formula  space group  theory  remark  result
Br$_{6}$Pu$_{2}$Tl  P-31m  r2SCAN+rVV10  -  electron density-of-states effective mass 15 mₑ; conduction band effective density of states N$_{c}$ at 300 K 1.5e+21 per cm³; gap to the next-higher conduction band in the same spin channel 0.19 eV; DOS effective mass m*$_{DOS}$ (holes) 20 mₑ; valence-band effective DOS at 300 K 2.2e+21 per cm³; splitting between the top valence band and the next same-spin band 0.41 eV
AuNbTa$_{2}$  P4/mmm  HSE  -  min. optical phonon freq. at Γ (imag. as negative) 104.3 cm⁻¹
CoPd$_{14}$ScTh$_{4}$  C2/m  r²SCAN  the magnetic order is undecided  magnetic moment 0.03 μB/atom
Sc3AgAl3Sn2  P-62m  r²SCAN  -  electric field gradient V$_{zz}$ at Sc 0.54 ×10²¹ V/m²; Sc quadrupolar asymmetry parameter η$_{Q}$ 0.17; abs(C$_{Q}$) for Sc 2.85 MHz; highest Sc NQR frequency 0.609 MHz; electric field gradient V$_{zz}$ at Ag -4.29 ×10²¹ V/m²; Ag quadrupolar asymmetry parameter η$_{Q}$ 0.00
Amm2 BaTiO3(010) on Cmcm Al2TiO5(010)  -  r2SCAN+rVV10  -  separation work 1.35 J m-2; minimum distance across the interface d$_{min}$ 1.84 Å; interface dipole potential step ΔV -1.68 eV
CrB-type YGe  Cmcm  MACE-MPA-0 (machine-learned potential)  -  average volume per atom 23.0 Å³/atom
Co$_{3}$IrNb$_{2}$  R-3m  r²SCAN  -  average volume per atom 13.3 Å³/atom
O$_{13}$Sr$_{5}$Ti$_{5}$  P-1  PBEsol+U  -  ion-clamped dielectric constant 7.73; ionic permittivity 58.6; n 2.78; birefringence 0.494; below-gap reflectance 0.222; α$_{el}$ 49.7 Å³ per formula unit